Calculated properties

When ZnInAsSe (space group R3m) is calculated with HSE06+D3, the magnetic moment is 0.00 μB/formula unit. When IrW4B4 (space group C2/m) is calculated with DFT-r2SCAN, the magnetic moment is 0.00 μB/formula unit. We ran DFT-HSE06 on Cu4SiP8 (space group I4_1/a) and found that its magnetic moment is 0.00 μB/formula unit. When Rh2MnCa7O12 (space group R32) is calculated with PBE+U (remark: another spin order may be lower), the magnetic moment is 2.99 μB/formula unit. We ran DFT-r2SCAN on CoIr3 (space group R-3m) and found that its magnetic moment is 2.04 μB/formula unit. We ran PBEsol+SOC on NiPtMn4 (space group Cmmm) (remark: doubtful: the run may have ended in a false, metastable or unconverged electronic or spin state; another spin order may be lower) and found that its magnetic moment is 2.74 μB/formula unit. We ran DFT-r2SCAN on Mo4Cu5O12 (space group C2/m) (remark: the magnetic order is undecided) and found that its magnetic moment is 3.00 μB/formula unit. When barium aluminum oxide (BaAl2O4) (space group P2_1/c) is calculated with DFT-r2SCAN, the magnetic moment is 0.00 μB/formula unit. When MoInF6 (space group Imma) is calculated with DFT-r2SCAN, the magnetic moment is 0.00 μB/formula unit. When Sn2AlBa8 (space group C2/m) is calculated with DFT-r2SCAN, the magnetic moment is 0.00 μB/formula unit. We ran PBE+U on MnAgCsO3 (space group Cmcm) (remark: another spin order may be lower) and found that its magnetic moment is 3.0 μB/formula unit. When Fe4Ti3Hf (space group P4/mmm) is calculated with DFT-r2SCAN, the magnetic moment is 0.00 μB/formula unit. When FeSrH8 (space group P4_2/nmc) is calculated with DFT-PBE, the magnetic moment is 0.00 μB/formula unit. When moganite-type aluminium orthophosphate (space group P2/c) is calculated with DFT-r2SCAN, the magnetic moment is 0.00 μB/formula unit. When Zr7B8N3 (space group R-3m) is calculated with DFT-r2SCAN, the magnetic moment is 0.00 μB/formula unit. When BaPS4 (space group P-1) is calculated with r²SCAN+rVV10, the magnetic moment is 0.00 μB/formula unit.